Computed values

monoclinic HfO2 [P21/c], F on O's site next to La on Hf's site by r2SCAN → binding energy of the complex (F(O)[1+] + La(Hf)[0] ⇌ (F(O)-La(Hf))[1+], energy cost of separating the pair) 0.32 eV, binding energy of the complex (F(O)[1+] + La(Hf)[1-] ⇌ (F(O)-La(Hf))[0], energy cost of separating the pair) 0.51 eV, binding energy of the complex (F(O)[1-] + La(Hf)[1-] ⇌ (F(O)-La(Hf))[2-], energy cost of separating the pair) 0.51 eV
Ag₂PuS₃ [Immm, No. 71] by r2SCAN → calculated band-gap energy (incl. SOC) 0.00 eV